First-principles data

Crystal & Symmetry & Method & Result \\
\hline
zinc-blende CdTe & F-43m & PET-MAD-S 1.6 (machine-learned potential) & conventional cell volume (Z = 4) 281.6 Å³ \\
VMo7Br16Cl8 & Cm & r²SCAN+U+rVV10 & conventional cell volume 1818 Å³; number of atoms in the cell 64 \\
tetragonal As$_2$Ca$_2$CsRb & P4mm & DFT (PBEsol) & conventional cell volume 210.1 Å³; number of formula units Z 1 \\
K2Cd(SeO4)2·2H2O & P-1 & r2SCAN meta-GGA & conventional cell volume (Z = 2) 498.6 Å³ \\
orthorhombic B$_{10}$FeLa$_2$ & Pbam & r2SCAN meta-GGA & conventional cell volume (Z = 2) 273.3 Å³; volume per atom 10.51 Å³ \\
AgAl & Cmmm & DFT (PBEsol) & conventional cell volume (Z = 6) 226.7 Å³ \\
tetragonal Ba$_2$Mg$_4$PbSb$_3$ & P-4m2 & DFT (PBEsol) & conventional cell volume (10 atoms) 295.0 Å³; volume per atom 29.50 Å³ \\
Li5PS & P4/mmm & SCAN & conventional cell volume 98.50 Å³; number of atoms in the cell 7 \\